First-principles data

Ho(CH3ON)2(HCO2)3 (space group C2)
functional: r2SCAN
phonon cut-off frequency ν_max: 3560 1/cm
frequency of the uppermost LO branch as q → 0: 3560 1/cm
phonon band center: 991 1/cm
Debye temperature from the mean phonon frequency: 1901 K
largest frequency gap in the phonon band structure: 1216 1/cm
zero-point vibrational energy (ZPVE): 184.3 meV atom⁻¹

MgZnNiF6 (space group P-31c)
functional: r²SCAN+U
phonon cut-off frequency ν_max: 559 1/cm
frequency of the uppermost LO branch as q → 0: 559 1/cm
phonon band center: 293 1/cm
Debye temperature from the mean phonon frequency: 562 K
largest frequency gap in the phonon band structure: 0 1/cm
zero-point vibrational energy (ZPVE): 54.4 meV atom⁻¹